DFT results

With DFT-PBEsol, we obtain for TiV2Mn3 (space group P4/mmm) a unit cell volume of 71.00 Å³ and a number of formula units Z of 1.
With revPBE+D3, we obtain for DyVO4 (space group I41/amd) a unit cell volume (Z = 4) of 321.1 Å³.
With SOGGA, we obtain for monoclinic AlNbO4 (space group C2/m) a unit cell volume (24 atoms) of 280.7 Å³ and a volume per atom of 11.70 Å³.
Calculations on monoclinic LuZrF7 (space group No. 4) with DFT (r2SCAN) yield a unit cell volume of 269.6 Å³ and a number of atoms in the cell of 18.
With DFT (LDA), we obtain for BaAgBi (space group P63/mmc) a unit cell volume (Z = 2) of 185.3 Å³ and a volume per atom of 30.88 Å³.
With DFT (r2SCAN), we obtain for tetragonal NiCoAl5 (space group No. 123) a unit cell volume of 98.25 Å³ and a number of atoms in the cell of 7.
Calculations on alpha-Zr (space group No. 194) with DFT (r2SCAN) yield a unit cell volume of 47.00 Å³, a number of atoms in the cell of 2 and a volume per atom of 23.50 Å³.
Calculations on monoclinic LuCuSSe (space group No. 12) with DFT-PBEsol yield a unit cell volume (16 atoms) of 325.6 Å³.
With hybrid DFT (HSE06), we obtain for tetragonal CsAgCdS2 (space group No. 119) a unit cell volume (Z = 2) of 272.2 Å³.
With DFT (r2SCAN), we obtain for VCrH4 (space group R-3m) a unit cell volume (hexagonal axes) of 118.6 Å³ and a number of atoms in the cell of 18.
Calculations on orthorhombic ordered Sn0.375Ge0.625 (space group No. 25) with DFT (LDA) yield a unit cell volume (8 atoms) of 206.8 Å³.
With DFT-PBEsol, we obtain for Y4PdCu2Zn (space group R-3m) a unit cell volume (hexagonal axes) of 496.7 Å³ and a number of formula units Z of 3.
With r²SCAN+rVV10, we obtain for cubic Sr2Pt (space group No. 225) a unit cell volume of 390.2 Å³ and a number of formula units Z of 4.
With rVV10, we obtain for triclinic InSe (space group No. 2) a unit cell volume (4 atoms) of 111.6 Å³.
Calculations on trigonal CoCu2In3 (space group No. 164) with rVV10 yield a unit cell volume of 100.8 Å³ and a number of atoms in the cell of 6.
With DFT-PBE, we obtain for hexagonal Nb2VCo9 (space group No. 186) a unit cell volume (24 atoms) of 290.2 Å³.